{"compound": "SnMnSb2O8", "space_group": "Cmmm, no. 65", "system": "(010) slab, 3.4 Å slab", "method": "DFT-r2SCAN", "remark": "not the ground state", "work function [eV]": 5.82}
{"compound": "Sn3Ge4C", "space_group": "P3m1, no. 156", "system": "(11-20) slab, 10.1 Å slab", "method": "DFT-r2SCAN", "work function [eV]": 4.70}
{"compound": "Ga7MgSr2", "space_group": "P-4m2, no. 115", "system": "(001) slab, Ga termination above MgGa", "method": "DFT-r2SCAN", "work function [eV]": 4.35}
{"compound": "NiHoSi2", "space_group": "Cmcm, no. 63", "system": "(100) slab, NiHoSi2 termination above NiHoSi2", "method": "DFT-r2SCAN", "work function [eV]": 4.23}
{"compound": "Zn12Pt7", "space_group": "Pbam, no. 55", "system": "(010) slab, PtZn termination above Zn", "method": "DFT-r2SCAN", "work function [eV]": 4.58}
{"compound": "CdHf2", "space_group": "I4/mmm, no. 139", "system": "(103) slab, CdHf2 termination above CdHf2", "method": "DFT-r2SCAN", "work function [eV]": 4.34}
{"compound": "SnSc3C", "space_group": "Pm-3m, no. 221", "system": "(110) slab, ScSnC termination above 2 Sc", "method": "DFT-r2SCAN", "work function [eV]": 4.21}
{"compound": "Sn4AuNi", "space_group": "P21/c, no. 14", "system": "(010) slab, 12.7 Å slab", "method": "r2SCAN+rVV10", "work function [eV]": 4.48}
{"compound": "HgIn", "space_group": "R-3m", "system": "(0001) surface, ending in Hg over In", "method": "DFT-r2SCAN", "work function [eV]": 4.32}
{"compound": "Rh3CaB2", "space_group": "P6/mmm, no. 191", "system": "(10-10) slab, a half-occupied layer of CaRh termination above B", "method": "DFT-r2SCAN", "work function [eV]": 2.86}
{"compound": "Ta5B6", "space_group": "Cmmm, no. 65", "system": "(101) slab", "method": "DFT-r2SCAN", "work function [eV]": 4.29}
{"compound": "AlB2-type NbB2", "space_group": "P6/mmm, no. 191", "system": "(11-22) slab", "method": "DFT-r2SCAN", "work function [eV]": 4.32, "experimental value": "NbB2 (P6/mmm): work function = 3.65 eV (probably effective work function, thermionic emission)"}
{"compound": "RhSrGe3", "space_group": "I4mm, no. 107", "system": "(101) slab, Sr termination above Ge and Rh", "method": "DFT-r2SCAN", "work function [eV]": 2.19}
{"compound": "ThCa4Ge3", "space_group": "P-31m, no. 162", "system": "(10-11) slab", "method": "DFT-r2SCAN", "work function [eV]": 3.08}
{"compound": "Co3B", "space_group": "I4/mcm, no. 140", "system": "(001) slab", "method": "DFT-r2SCAN", "work function [eV]": 5.04}
{"compound": "Co2CsP2", "space_group": "I4/mmm, no. 139", "system": "(100) slab, 5.5 Å slab", "method": "MGGAC", "work function [eV]": 3.50}
{"compound": "Zn4RhZr5", "space_group": "P4/mmm, no. 123", "system": "(110) slab, 9.4 Å slab", "method": "r2SCAN+SOC", "work function [eV]": 4.08}
{"compound": "Ru3Nb2Ti", "space_group": "P-3m1, no. 164", "system": "(11-20) slab, 8.8 Å slab", "method": "DFT-r2SCAN", "work function [eV]": 4.47}
{"compound": "Ag2IrY3", "space_group": "P-3m1, no. 164", "system": "(10-10) slab, 12.8 Å slab", "method": "DFT-r2SCAN", "work function [eV]": 3.30}
{"compound": "SrMnNiP2", "space_group": "I-4m2", "system": "(103) surface, ending in Ni over P", "method": "DFT-r2SCAN", "work function [eV]": 3.87}
{"compound": "Sn4Cu2Ag", "system": "(10-11)-oriented slab, thickness: approx. 7 Å, indexing: ordered cell", "method": "DFT-HSE06", "work function [eV]": 4.21}
{"compound": "MoRh2O6", "space_group": "P42/mnm, no. 136", "system": "(110) slab, 3 O termination above Rh4Mo2O6", "method": "DFT-r2SCAN", "work function [eV]": 5.85}
{"compound": "Al2Ag3Ba", "space_group": "Cmcm, no. 63", "system": "(001) slab, 2 Al termination above BaAg3", "method": "DFT-r2SCAN", "work function [eV]": 3.92}
{"compound": "Zr2Ge", "space_group": "I4/mcm, no. 140", "system": "(312) slab", "method": "DFT-r2SCAN", "work function [eV]": 3.77}
{"compound": "Nb5Si3", "space_group": "I4/mcm", "system": "(110) surface, ending in Nb2Si2 over 2 Nb", "method": "DFT-r2SCAN", "work function [eV]": 4.31}
{"compound": "EuAuIn2", "space_group": "Cmcm", "system": "(010) surface, ending in Eu over 2 In", "method": "DFT-r2SCAN", "work function [eV]": 3.00}
{"compound": "EuAuSb", "space_group": "P63/mmc", "system": "(10-10) surface, ending in half a plane of Eu over AuSb", "method": "r2SCAN+rVV10", "work function [eV]": 2.15}
{"compound": "LiSmGe", "space_group": "P-62m", "system": "(0001) surface, ending in Sm3Ge over Li3Ge2", "method": "DFT-r2SCAN", "work function [eV]": 3.34}
{"compound": "AlRhRuZr", "space_group": "F-43m, no. 216", "system": "(111) slab, a half-occupied layer of Rh termination above Zr", "method": "DFT-r2SCAN", "work function [eV]": 3.53}
{"compound": "RhMg3La", "space_group": "P21/m, no. 11", "system": "(010) slab, 2 Mg termination above LaMgRh", "method": "DFT-r2SCAN", "work function [eV]": 3.45}
{"compound": "MnU", "space_group": "Fd-3m, no. 227", "system": "(210) slab", "method": "DFT-PBEsol", "work function [eV]": 3.69}
{"compound": "Mg3Sc9O2", "space_group": "P-3m1, no. 164", "system": "(10-11) slab, Sc6O2 termination above Sc3Mg3", "method": "DFT-r2SCAN", "work function [eV]": 3.14}